Calculated properties

Task: estimate the r2SCAN result for intermetallic SrGa4Al3 (No. 123).
Answer: unit cell volume 166.8 Å³, number of formula units Z 1 and volume per atom 20.85 Å³

Q: What does r²SCAN+rVV10 give for CaTe (F-43m)?
A: The unit cell volume (Z = 4) is 349.6 Å³ and the volume per atom is 43.70 Å³.

Task: estimate the r2SCAN result for WTc2P12 (tungsten technetium phosphide) (No. 15).
Answer: unit cell volume 926.4 Å³, number of atoms in the cell 60 and volume per atom 15.44 Å³

Task: estimate the r²SCAN+U+rVV10 result for NaFeI4 (I-4).
Answer: unit cell volume 509.6 Å³ and number of atoms in the cell 12